Computed values

At the PBEsol+DMFT at 600 K level, MgPd8 in I4/mmm (double counting: following, bands: pbesol, kelvin: 600) shows a relative DMFT spectral weight of the magnetic ions at the poorer gap edge (taken as 0 for no gap or a gap set by a wide band) of 0.00 %. At the r²SCAN+DMFT at 600 K with a fixed double counting level, Ti3O4 in I4/mmm, No. 139 shows a relative DMFT spectral weight of the magnetic ions at the poorer gap edge (taken as 0 for no gap or a gap set by a wide band) of 0.00 %. At the PBEsol+DMFT at 600 K with a fixed double counting level, RhHg4 in Im-3m, No. 229 shows a relative DMFT spectral weight of the magnetic ions at the poorer gap edge (taken as 0 for no gap or a gap set by a wide band) of 0.00 %. According to PBEsol+DMFT at 600 K with a fixed double counting, YCoSn in Pnma has a relative DMFT spectral weight of the magnetic ions at the poorer gap edge (taken as 0 for no gap or a gap set by a wide band) of 0.00 %. According to r²SCAN+DMFT at 600 K with a fixed double counting, Ti2PdC in P63/mmc, No. 194 has a relative DMFT spectral weight of the magnetic ions at the poorer gap edge (taken as 0 for no gap or a gap set by a wide band) of 0.00 %. At the r²SCAN+DMFT at 600 K with a fixed double counting level, V2GaC in P63/mmc, No. 194 shows a relative DMFT spectral weight of the magnetic ions at the poorer gap edge (taken as 0 for no gap or a gap set by a wide band) of 0.00 %. According to r²SCAN+DMFT at 600 K, V2B2O5 in P21/c, No. 14 has a relative DMFT spectral weight of the magnetic ions at the poorer gap edge (taken as 0 for no gap or a gap set by a wide band) of 64 %.